Computed values

| formula | symmetry | system | theory | electron work function [eV] | experiment |
|---|---|---|---|---|---|
| Al3Ba3In2(0001) | P6_3/mmc, hexagonal | terminated by half a layer of Ba, with In beneath | r2SCAN | 2.43 | - |
| Cr3Cu2GeS8(10-11) | R-3m, rhombohedral | terminated by half a layer of Cr, with Cu beneath | r2SCAN | 4.93 | - |
| Au3InSbBi | P21/m | (010) surface, 6.1 Å film | PBEsol | 4.44 | - |
| AgLi2Pb(111) | F-43m, cubic | Li-terminated, with Ag beneath | r2SCAN | 2.91 | - |
| Zr5Sn3 | P63/mcm | (10-10) surface | LDA | 4.54 | - |
| As2PdPtSr(010) | P2_1/c, monoclinic | - | r²SCAN+rVV10 | 4.03 | - |
| NiPTa(112) | Pnma, orthorhombic | non-spin-polarized | r2SCAN | 4.61 | - |
| CuGaLaNi(11-20) | R3m, rhombohedral | film 8.4 angstroms in thickness | PBEsol | 3.78 | - |
| Ba6RuTe2(111) | Fm-3m, cubic | - | r²SCAN+rVV10 | 2.28 | - |
| CuAl2-type dichromium boride(332) | - | non-spin-polarized | r2SCAN | 4.70 | Cr2B (Fddd): work function = 2.46 eV (extrapolated to 0 K from linear high-temperature dependence) |
| MnPt7(100) | Fm-3m, cubic | terminated by 4 Pt, with MnPt3 beneath | r2SCAN | 5.61 | - |
| Al16Hf6Rh7(100) | Fm-3m, cubic | terminated by 4 Al, with Hf beneath | r2SCAN | 4.27 | - |
| Ti2TaC2 | C2/c | (131) surface | r2SCAN | 3.91 | - |
| Al3Be(211) | Pm-3m, cubic | - | PBEsol | 4.20 | - |
| BaSc4Os2SnGe | P4/nmm | (001) surface | r2SCAN | 1.98 | - |
| SeZr2(100) | Pnnm, orthorhombic | Se-terminated, with Zr beneath | r2SCAN | 3.83 | - |
| Bi2NbTi5(110) | P-4m2, tetragonal | terminated by 2 Bi, with 2 Ti beneath | r2SCAN | 4.31 | - |
| AgLa5Zn4(100) | P4/mmm, tetragonal | terminated by AgZn (out of AgZn4), with 5 La beneath | r2SCAN | 3.50 | - |
| Mo4Zr | - | (100) thin film, film thickness ~7 Å, {210}-oriented with respect to the parent cubic axes, Nb in place of the outermost Mo | HSE12s+SOC | 4.21 | - |
| L12 Mn3Sb | Pm-3m | (111) surface, 8.7 Å film | PBEsol | 4.36 | - |
| MnPd5Zn2(100) | I4/mmm, tetragonal | - | r2SCAN | 4.57 | - |
| CaIr2ScTa(100) | I-4m2, tetragonal | film 6.5 angstroms in thickness | r²SCAN+rVV10 | 3.84 | - |
| Al3PdSr(100) | I4mm, tetragonal | film 8.7 angstroms in thickness | optB88-vdW | 3.89 | - |
| N6Ti3V2(001) | P2_1/m, monoclinic | - | r2SCAN | 6.11 | - |
| BaPt2Sn2(010) | P2_1/m, monoclinic | BaPt2Sn2-terminated, with BaPt2Sn2 beneath | r2SCAN | 3.69 | - |
| Mn2SSe2 | - | nanosheet, parallel bilayer, Se-on-S stacking | HSE06 | 5.86 | - |
| In2LaNi2(100) | P4/nmm, tetragonal | non-spin-polarized | r2SCAN | 3.95 | - |
| Ge4La3Pd4(112) | Immm, orthorhombic | - | r2SCAN | 3.59 | - |
| alpha-IrV(110) | - | V-terminated, with Ir beneath | r2SCAN | 4.57 | - |
| α-chromium metal(311) | - | film 8.9 angstroms in thickness | r2SCAN | 4.05 | Cr (Im-3m): work function = 4.5 eV (in vacuum) |
| Ag3O6PbZn2(33-1) | C2/m, monoclinic | - | r2SCAN | 5.59 | - |
| Fe9Ga(310) | P4/m, tetragonal | - | r2SCAN | 4.83 | - |